Simulation summary

Meep, on PBEsol gives GaTi₃O [Pm-3m] (gap: HSE06) a mask's difference in best focus between two pitches of 15.9 nm and a contrast of the mask's dense lines of 92.2 %.